Simulation summary

r²SCAN run on MgIn3 (Pm-3m) finished: mass per unit volume = 6.30 g/cc, energy above the convex hull of competing phases = 15 meV/atom, cohesive energy = 2.30 eV atom⁻¹, DOS(EF) = 0.32 per eV per atom
r²SCAN run on Hg3MnSe4 (P-43m, no. 215) finished: mass per unit volume = 7.11 g/cc, energy above the convex hull of competing phases = 13 meV/atom, cohesive energy = 2.26 eV atom⁻¹
r²SCAN run on BaPt4Si (Cmcm, no. 63) finished: mass per unit volume = 13.23 g/cc, energy above the convex hull of competing phases = 38 meV/atom, cohesive energy = 5.68 eV atom⁻¹, DOS(EF) = 0.40 per eV per atom
r²SCAN+rVV10 run on BiClF4Tl2 (P4/mmm, no. 123) finished: mass per unit volume = 7.68 g/cc, energy above the convex hull of competing phases = 20 meV/atom, cohesive energy = 3.62 eV atom⁻¹